With mBEEF, we obtain for YTl2InCl6 (R3) a volume of the conventional unit cell (hexagonal axes, 30 atoms) of 1056 Å³.